We ran PBEsol+DMFT on a (110) film of TiNbO4 (about 7 Å thick ({100} on the underlying tetragonal axes)) and found that its electronic heat capacity coefficient γ is 3.240 mJ/(mol K²).

When the (100) surface of Ru3Co3Ni2Al4 (P2/m) (18.2 Å film) is calculated with PBEsol+DMFT, the electronic heat capacity coefficient γ is 53.63 mJ/(mol K²).

We ran PBEsol+DMFT on MoV2CrN4 (P-3m1) (P-3m1 configuration, 9% heteroatomic pairs) and found that its electronic heat capacity coefficient γ is 9.216 mJ/(mol K²).

When Pd5Cu (P-6m2) is calculated with PBEsol+DMFT, the electronic heat capacity coefficient γ is 33.252 mJ/(mol K²).

When Ga2Al3CoNb3 (P-62m) (in the Nb3CoAl3Si2 lattice) is calculated with PBEsol+DMFT, the electronic heat capacity coefficient γ is 35.883 mJ/(mol K²).

When GaPtV (Cmcm) (uniaxial [010] strain of -4.5%) is calculated with PBEsol+DMFT, the electronic heat capacity coefficient γ is 15.525 mJ/(mol K²).

We ran PBEsol+DMFT on Co5Al (P-62m) (at 2 GPa) and found that its electronic heat capacity coefficient γ is 60.24 mJ/(mol K²).

When Nb3FeRh2 (P4/mmm) is calculated with PBEsol+DMFT, the electronic heat capacity coefficient γ is 21.270 mJ/(mol K²).

We ran PBEsol+DMFT on Ir10CoNi (Cm) and found that its electronic heat capacity coefficient γ is 46.36 mJ/(mol K²).

We ran PBEsol+DMFT on Co2TiAsP (P3m1) (SL with (m, n) = (1, 1)) and found that its electronic heat capacity coefficient γ is 15.015 mJ/(mol K²).

We ran PBEsol+DMFT on NiIr5 (P4/mmm) and found that its electronic heat capacity coefficient γ is 15.144 mJ/(mol K²).

When a Ni5Pt2(001) slab (I4/mmm) (t_film = 12.0 Å) is calculated with PBEsol+DMFT, the electronic heat capacity coefficient γ is 88.20 mJ/(mol K²).